First-principles data

1. ThOTe (001) [P4/nmm] covered by Al (100) [Fm$\bar{3}$m]: r2SCAN+rVV10 (remark: this method failed a lab check: work of separation) W$_{sep}$ 0.438 J/m2
2. Ni$_{3}$Si (110) [Pm$\bar{3}$m] covered by VB$_{2}$ (10$\bar{1}$1) [P6/mmm]: r2SCAN+rVV10 W$_{sep}$ 4.00 J/m2, minimum distance across the interface d$_{min}$ 1.89 Å, contact potential difference Φ(VB$_{2}$) − Φ(Ni$_{3}$Si) 0.27 eV